First-principles data

When Fe4Co3Pd (space group I4_1/amd) is calculated with r2SCAN, the unit-cell volume (32 atoms) is 387.4 Å³.
When TiNbV2N4 (space group P4/mmm) is calculated with GFN1-xTB (tight binding), the unit-cell volume is 64.27 Å³ and the number of formula units Z is 1.
When LiInCu4 (space group F-43m) is calculated with r2SCAN, the unit-cell volume (24 atoms) is 332.5 Å³.
When TiRuAuSn (space group I-4m2) is calculated with PBEsol, the unit-cell volume (8 atoms) is 130.0 Å³ and the volume per atom is 16.25 Å³.
We ran r2SCAN+rVV10 on Mn2VS4 (space group C2/m) and found that its unit-cell volume (140 atoms) is 2451 Å³.
We ran r2SCAN on Be2Si4C5 (space group P4_2/nmc) and found that its unit-cell volume is 206.1 Å³ and its number of atoms in the cell is 22.
When SrPbSb2O8 (space group P-1) is calculated with r2SCAN, the unit-cell volume (Z = 1) is 160.8 Å³ and the volume per atom is 13.40 Å³.
When Lu2Te4O11 (space group C2/c) is calculated with r2SCAN+rVV10, the unit-cell volume is 937.7 Å³ and the number of atoms in the cell is 68.